crystal	symmetry	functional	result
LaRhIrSnP	P4/nmm, #129	r2SCAN	volume of the conventional unit cell 196.0 Å³; number of formula units Z 2
Sr3Ir2O7	I4/mmm, #139	PBEsol	volume of the conventional unit cell 315.0 Å³; number of formula units Z 2
KLuW2O8	C2/c	BLYP	volume of the conventional unit cell (Z = 4) 666.7 Å³; volume per atom 13.89 Å³
NbCu	P-6m2, #187	r2SCAN	volume of the conventional unit cell 30.29 Å³; number of atoms in the cell 2; volume per atom 15.14 Å³